DFT results

DFT (PBEsol) gives CsCl-type RuHf a conventional cell volume (Z = 1) of 33.03 Å³ and a volume per atom of 16.52 Å³.
rev-vdW-DF2 gives TeS2 (C2) (remark: doubtful: it relaxed to a cell whose proportions differ from the given one's by over 8%) a conventional cell volume of 152.9 Å³ and a number of formula units Z of 2.
CHGNet 0.3.0 (machine-learned potential) gives GeSi3O8 (C2/m) a conventional cell volume of 202.8 Å³ and a number of atoms in the cell of 24.
r2SCAN meta-GGA gives AlGa2Ni3 (P-3m1) a conventional cell volume (6 atoms) of 71.09 Å³.